Hf2AgPdCu2 (I4/mmm) was studied in HSE06 hybrid DFT, where its unit cell volume equals 395.9 Å³ and its number of formula units Z equals 4. GaPN2O (Cm) was studied in SevenNet-l3i5 (machine-learned potential), where its unit cell volume equals 242.1 Å³, its number of formula units Z equals 4 and its volume per atom equals 12.10 Å³. Within r²SCAN+rVV10, Ac2TeSe (P4/mmm) is found to have a conventional cell volume of 123.7 Å³ and a number of formula units Z of 1. Ge1 Si3 Ta3 Zr1 (Pm) was studied in PET-OMat-S (machine-learned potential), where its unit cell volume equals 130.3 Å³ and its number of formula units Z equals 1. Within PBE+D3(BJ), inverse perovskite Ba3PbO (Pm-3m) is found to have a unit cell volume of 169.1 Å³, a number of formula units Z of 1 and a volume per atom of 33.82 Å³. Co1 Ge3 Pd2 Ti3 (Amm2) was studied in SevenNet-l3i5 (machine-learned potential), where its cell volume (Z = 2) equals 271.8 Å³. Within PET-MAD-S 1.6 (machine-learned potential), Ba1 O6 Pb1 Ti2 (Imm2) is found to have a unit cell volume (20 atoms) of 256.1 Å³. Co1 Ir2 S5 (Pmn21) was studied in r²SCAN+rVV10, where its volume of the conventional unit cell (64 atoms) equals 1070 Å³. CoIrAgCu (Pmm2) was studied in r²SCAN+rVV10, where its unit cell volume equals 54.47 Å³, its number of formula units Z equals 1 and its volume per atom equals 13.62 Å³. Within r2SCAN meta-GGA, NaBTeO5 (C2/c) is found to have a unit cell volume of 325.4 Å³, a number of atoms in the cell of 32 and a volume per atom of 10.17 Å³. Within HSE06 hybrid DFT, K2FeF5 (P4/mmm) is found to have a cell volume (8 atoms) of 143.4 Å³ and a volume per atom of 17.92 Å³. C3 Sc1 Ti2 (I4/mmm) was studied in r2SCAN meta-GGA, where its unit cell volume (Z = 2) equals 130.9 Å³. Within DFT-LDA, Al2NP (P3m1) is found to have a volume of the unit cell of 58.73 Å³ and a number of formula units Z of 1. Within SevenNet-0 (machine-learned potential), BaSrZnMoO6 (F-43m) is found to have a unit-cell volume (Z = 4) of 539.7 Å³ and a volume per atom of 13.49 Å³. Within GGA-PBEsol, Fe1 Ni1 Te2 (P-3m1) is found to have a unit cell volume of 68.35 Å³ and a number of formula units Z of 1. Within r2SCAN meta-GGA, Gd1 I4 K1 (P-1) is found to have a unit cell volume (Z = 2) of 503.2 Å³ and a volume per atom of 41.93 Å³. Within r2SCAN meta-GGA, K3Na(SeO3)2 (P-3m1) is found to have a volume of the conventional unit cell (12 atoms) of 209.6 Å³. Within GGA-PBEsol, Ge1 Hf2 O8 Si1 (C2/m) is found to have a conventional cell volume (24 atoms) of 253.4 Å³ and a volume per atom of 10.56 Å³. CuPt-ordered AlGaAs2 (R3m) was studied in GGA-PBEsol, where its unit cell volume (hexagonal axes) equals 276.0 Å³ and its number of formula units Z equals 3. Al4 In1 N6 Sc1 (P3m1) was studied in PET-MAD-S 1.6 (machine-learned potential), where its volume of the unit cell equals 142.6 Å³ and its number of atoms in the cell equals 12. Pb2 S1 Se1 Sn2 Te2 (Pm) was studied in GGA-PBEsol, where its unit cell volume equals 231.9 Å³, its number of atoms in the cell equals 8 and its volume per atom equals 28.98 Å³. H3 In1 O3 (P63/m) was studied in MACE-MPA-0 (machine-learned potential), where its conventional cell volume (Z = 2) equals 144.6 Å³. Within r²SCAN+rVV10, AuFeF6 (P-1) is found to have a volume of the unit cell (Z = 1) of 103.7 Å³. Within B3LYP, NaCu7P8N16 (I-4) is found to have a cell volume (Z = 2) of 641.3 Å³. In1 La4 Pb1 Rh4 (C2/m) was studied in optPBE-vdW, where its unit cell volume equals 486.5 Å³ and its number of atoms in the cell equals 20. β-Ga2Se3 (Cc) was studied in PBEsol+D3, where its volume of the unit cell (Z = 4) equals 479.8 Å³. Within optB88-vdW, zirconium diselenide (P-3m1) is found to have a cell volume V of 78.12 Å³ and a number of atoms in the cell of 3. Within PET-OMat-S+D3(BJ) (machine-learned potential), As1 In6 P5 (P31m) is found to have a cell volume (Z = 1) of 312.4 Å³. Within N12, Ag4 Au1 Rh1 (Pmmm) is found to have a unit cell volume (Z = 1) of 99.12 Å³ and a volume per atom of 16.52 Å³. AcPtSb (F-43m) was studied in r²SCAN+rVV10, where its volume of the conventional unit cell equals 343.0 Å³ and its number of atoms in the cell equals 12. Ba1 P6 Rh12 (R-3m) was studied in r2SCAN meta-GGA, where its cell volume (hexagonal axes) equals 880.1 Å³, its number of atoms in the cell equals 57 and its volume per atom equals 15.44 Å³. Al3 Ga2 P3 Sb2 (R3m) was studied in DFT-LDA, where its cell volume V (hexagonal axes, 30 atoms) equals 690.3 Å³ and its volume per atom equals 23.01 Å³.